First-principles data

HSE06 hybrid DFT predicts that monoclinic RbFeO(SO4) (P2_1) has a volume of the conventional unit cell of 286.2 Å³ and a number of formula units Z of 2.